Simulation summary

When Sb4Te3 (R-3m) is calculated with HSE06 with spin–orbit coupling, the 300 K intrinsic carrier concentration is 3e+19 per cm³, the 600 K intrinsic carrier concentration is 4.4e+19 per cm³ and the 900 K intrinsic carrier concentration is 7.2e+19 per cm³.
When La2Ni2Pt5In (P4/mbm) is calculated with r²SCAN, the ħω_p (intraband, unscreened) is 2.64 eV, the smallest eigenvalue of the unscreened plasma frequency tensor is 2.48 eV, the energy of the lowest plasmon mode is 12.21 eV, the solar absorptance at zero transmittance is 41 %, the luminous transmittance of a 10 nm thick film is 20 % and the width of the hyperbolic frequency range is 0.00 eV.
When a niobium substitutional on tin (Nb_Sn) in glassy SnO2 (site average, Fermi energy at the valence band maximum, relative to body-centered cubic Nb and gray Sn) is calculated with r²SCAN (remark: the same calculation in HSE06 failed its lab check; a learned potential made the glass; only 1 of 6 sites gave a value), the formation energy for q = 0 is -2.98 eV and the formation energy for q = -1 is -1.04 eV.
We ran rev-vdW-DF2 on a (100) slab of K3F2Br (Immm) (12.8 Å thick film) and found that its surface EA is 1.75 eV.